## BaLaF6 in P-1, no. 2
r²SCAN results
absolute difference between majority- and minority-spin VBM energies: 0.05 eV
CBM offset between the two spin channels: 5.81 eV

## Cr2Pu5S12 in C2/m
r²SCAN results
absolute difference between majority- and minority-spin VBM energies: 0.86 eV
CBM offset between the two spin channels: 1.31 eV

## CsCr(NH3)6(ClO4)2Cl2 in R-3, no. 148
r2SCAN+U+rVV10 results
absolute difference between majority- and minority-spin VBM energies: 0.19 eV
CBM offset between the two spin channels: 0.28 eV

## RbEuAsS3 in P21/c, no. 14
r2SCAN+rVV10 results
absolute difference between majority- and minority-spin VBM energies: 2.00 eV
CBM offset between the two spin channels: 0.07 eV

## Tl2Np3TeO12 in P-1, no. 2
r2SCAN+U results
absolute difference between majority- and minority-spin VBM energies: 0.89 eV
CBM offset between the two spin channels: 0.14 eV

## EuSnF7 in P21/c, no. 14
r²SCAN results
absolute difference between majority- and minority-spin VBM energies: 1.20 eV
CBM offset between the two spin channels: 3.73 eV

## C18H22CuN4O8 in P-1, no. 2
r2SCAN+rVV10 results
absolute difference between majority- and minority-spin VBM energies: 0.66 eV
CBM offset between the two spin channels: 0.34 eV

## Na2CuV2O4F6·2H2O in P21/c, no. 14
r2SCAN+U results
absolute difference between majority- and minority-spin VBM energies: 0.03 eV
CBM offset between the two spin channels: 0.61 eV